{"compound": "Ni4Ga3", "space_group": "R-3", "method": "r2SCAN", "mean Bader basin volume (Ni) [Å³]": 11.8, "mean Bader basin volume (Ga) [Å³]": 11.6}
{"compound": "Mg2Ag12Ga7", "space_group": "P-3", "method": "r2SCAN", "mean Bader basin volume (Mg) [Å³]": 6.6, "mean Bader basin volume (Ag) [Å³]": 18.7, "mean Bader basin volume (Ga) [Å³]": 17.5}
{"compound": "Sc5Zr5As6", "space_group": "Amm2", "method": "r2SCAN", "mean Bader basin volume (Sc) [Å³]": 13.0, "mean Bader basin volume (Zr) [Å³]": 17.3, "mean Bader basin volume (As) [Å³]": 26.8}
{"compound": "Ge(SO4)2·2H2O", "space_group": "P21/c", "method": "r²SCAN+rVV10", "mean Bader basin volume (Ge) [Å³]": 5.8, "mean Bader basin volume (H) [Å³]": 1.3, "mean Bader basin volume (S) [Å³]": 3.5, "mean Bader basin volume (O) [Å³]": 14.4}
{"compound": "Y2AuSi", "space_group": "Amm2", "method": "r2SCAN", "mean Bader basin volume (Y) [Å³]": 16.3, "mean Bader basin volume (Au) [Å³]": 32.0, "mean Bader basin volume (Si) [Å³]": 28.9}
{"compound": "Sr3ScSb3", "space_group": "P21/c", "method": "r²SCAN+rVV10", "mean Bader basin volume (Sr) [Å³]": 22.2, "mean Bader basin volume (Sc) [Å³]": 13.2, "mean Bader basin volume (Sb) [Å³]": 57.1}
{"compound": "K2CaAs2O7", "space_group": "P21/c", "method": "r2SCAN", "mean Bader basin volume (K) [Å³]": 19.7, "mean Bader basin volume (Ca) [Å³]": 12.1, "mean Bader basin volume (As) [Å³]": 7.9, "mean Bader basin volume (O) [Å³]": 17.4}
{"compound": "Na2SnTeO6", "space_group": "P-31c", "method": "r2SCAN", "mean Bader basin volume (Na) [Å³]": 8.8, "mean Bader basin volume (Sn) [Å³]": 9.9, "mean Bader basin volume (Te) [Å³]": 8.8, "mean Bader basin volume (O) [Å³]": 16.0}
{"compound": "HoMg2Cu9", "space_group": "P63/mmc", "method": "r2SCAN", "mean Bader basin volume (Ho) [Å³]": 15.8, "mean Bader basin volume (Mg) [Å³]": 6.3, "mean Bader basin volume (Cu) [Å³]": 15.7}
{"compound": "Sr2Pd4Sn3As", "space_group": "P-4m2", "method": "r2SCAN", "mean Bader basin volume (Sr) [Å³]": 19.4, "mean Bader basin volume (Pd) [Å³]": 23.3, "mean Bader basin volume (Sn) [Å³]": 23.8, "mean Bader basin volume (As) [Å³]": 23.2}
{"compound": "HfFe2Al10", "space_group": "Cmcm", "method": "r2SCAN", "mean Bader basin volume (Hf) [Å³]": 16.2, "mean Bader basin volume (Fe) [Å³]": 30.7, "mean Bader basin volume (Al) [Å³]": 11.3}
{"compound": "RhPdSb", "space_group": "P4/nmm", "method": "r2SCAN", "mean Bader basin volume (Rh) [Å³]": 15.9, "mean Bader basin volume (Pd) [Å³]": 18.6, "mean Bader basin volume (Sb) [Å³]": 18.2}